Computed values

ZnHfPtPd (space group F-43m, No. 216) (at the lattice parameters of MgHfPtPd) was studied in r²SCAN, where its mean distance to the nearest neighbour equals 2.802 Å and its mean distance from the Zn site to its 8 nearest neighbours equals 2.802 Å.
CuAu4Zn3 (space group I4/mmm, No. 139) was studied in r²SCAN, where its unscreened plasma energy of free electrons equals 9.18 eV, its least unscreened plasma energy over polarisations equals 9.13 eV, its plasmonic quality −ε1/ε2 at 633 nm equals 3.5, its sunlight absorbed by an opaque piece equals 17 %, its daylight through a 10 nm film equals 46 % and its width of hyperbolic range equals 0.00 eV.